First-principles data

Within HSE, MgCu2SiSSe3 [P1, #1] (ordering with P1 symmetry, 50% of pairs unlike) is found to have a total energy minus that of the Cm configuration in which 67% of pairs are unlike of 14.56 meV atom⁻¹.